Calculated properties

At the r²SCAN level, Mn3Co6Ge2Si in P-3m1 shows a magnetic moment per formula unit of 15.02 μB.

At the PBE+U level, the calcium vanadium tantalum oxide Ca2VTaO6 in P21/m shows a magnetic moment of 0.00 μB per formula unit.

At the HSE level, stannite CuZn2InS4 shows a magnetic moment of 0.00 μB per formula unit.

At the LDA level, intermetallic Fe2NiPb in P4/mmm (remark: another spin order may be lower) shows a magnetic moment of 4.49 μB per formula unit.

According to r²SCAN, Cu5RuO4 in P21/m (remark: the magnetic order is undecided) has a magnetic moment of 0.00 μB per formula unit.

At the WC level, CrRuP in Pnma shows a total spin moment of 0.00 μB per formula unit.

According to r²SCAN+rVV10, the zirconium titanium nitride Zr3TiN4 in R-3m has a total spin moment of 0.00 μB per formula unit.

According to r²SCAN, Au2CrInO4 in C2/m (remark: not the ground state) has a magnetic moment of 0.00 μB per formula unit.

According to r²SCAN, intermetallic TaFeCoSn in F-43m has a magnetic moment per formula unit of 2.01 μB.

At the r²SCAN+rVV10 level, Ag2InS2Cl in Cmc21 shows a magnetic moment per formula unit of 0.00 μB.

According to GGA-PBE, intermetallic Sm2Rh7 in R-3m (remark: 4f moments left out) has a net magnetic moment per formula unit of 0.00 μB.

At the r²SCAN level, intermetallic Fe4CoPd2Ni in P4/mmm (remark: another spin order may be lower) shows a total magnetic moment per formula unit of 14.87 μB.

At the r²SCAN level, the potassium protactinium uranium nitride K4Pa3UN8 in R-3m shows a total spin moment of 0.00 μB/formula unit.

At the r²SCAN level, MgAl2O4 (magnesium aluminate) in P2/c shows a total magnetic moment per formula unit of 0.00 μB.

At the GGA-PBEsol level, VMo2Se2Te4 in P3m1 shows a net moment of 0.95 μB/formula unit.

At the r²SCAN level, intermetallic TaPd12 in Im-3 shows a total magnetic moment per formula unit of 0.00 μB.

According to r²SCAN+rVV10, Na4ZrS4 in P42/nmc has a total magnetic moment of 0.00 μB per formula unit.

At the r²SCAN level, Sr2MnPt2 in Immm shows a net magnetic moment of 0.00 μB/formula unit.

According to r²SCAN+rVV10, the barium rhodium hydride BaRhH in P4/mmm has a net magnetic moment of 0.00 μB per formula unit.

According to v2-sregTM, the vanadium molybdenum oxide VMo2O8 in P-3m1 (remark: another spin order may be lower) has a magnetic moment of 1.00 μB per formula unit.

According to r²SCAN+rVV10, intermetallic AcPtSn in P63/mmc has a net moment of 0.3 μB per formula unit.

At the GGA-PBE level, AgMnAsS3 in Cc (remark: not the ground state) shows a total spin moment of 5.00 μB/formula unit.

At the r²SCAN+U level, the manganese rhodium oxide MnRh2O4 in Pnma shows a net magnetic moment of 0.00 μB/formula unit.

According to GGA-PBEsol, CuAl2O4 (copper aluminate) in P-42m (remark: another spin order may be lower) has a net magnetic moment of 1.00 μB per formula unit.